## WPd2Ag (space group P4/mmm)
EAM (force field) results
unit-cell volume (Z = 1): 65.61 Å³

## cesium hydrosulfide (space group #11)
LDA results
unit-cell volume (6 atoms): 162.6 Å³
volume per atom: 27.10 Å³